Task: estimate the r²SCAN+rVV10 result for monoclinic CaY₅Sb₆ in C2/m, no. 12.
Answer: nearest-neighbour Y–Sb distance 3.07 angstrom and nearest-neighbour Ca–Sb distance 3.14 angstrom

Task: estimate the DFT (r2SCAN) result for tetragonal LaRhAl₄Si₂ in P4/mmm, no. 123.
Answer: Si–Si nearest-neighbor distance 2.32 angstrom, nearest-neighbour Rh–Al distance 2.51 angstrom and nearest-neighbour La–Si distance 3.22 angstrom

Q: What does DFT (r2SCAN) give for orthorhombic SrCoIn₄ in Pmma, no. 51?
A: The nearest-neighbour Co–In distance is 2.54 angstrom and the nearest-neighbour Sr–Co distance is 3.25 angstrom.

Q: What does DFT (r2SCAN) give for monoclinic ZrTi₃Bi₂ in C2/m, no. 12?
A: The Ti–Ti nearest-neighbor distance is 2.79 angstrom, the nearest-neighbour Ti–Bi distance is 2.91 angstrom and the nearest-neighbour Zr–Bi distance is 3.02 angstrom.